Computed values

Formula & Symmetry & Functional & Unit cell volume [Å³] & Number of formula units Z \\
\hline
TiO₃ & Cmcm, #63 & r²SCAN+D3(BJ) & 163.7 & 4 \\